{"formula": "Ag4C4N4Te3S", "sg": "Pm", "case": "+4.5% biaxial strain in the (001) plane", "xc": "Hartree-Fock", "remark": "doubtful", "k (589 nm)": 0.000}
{"formula": "Mg2Sn2STe3", "sg": "P4mm", "xc": "LAK", "remark": "doubtful", "k (589 nm)": 1.240}